Computed values

DFT (r2SCAN) run on Hf2GaN (P63/mmc) finished: unscreened Drude ħω_p = 4.45 eV, minimum unscreened plasma energy over polarizations = 4.02 eV, lowest plasmon frequency = 15.61 eV, solar absorptance of an opaque sample = 45 %, visible light transmission (VLT) through a 10 nm film = 20 %, spectral width of the hyperbolic regime = 0.00 eV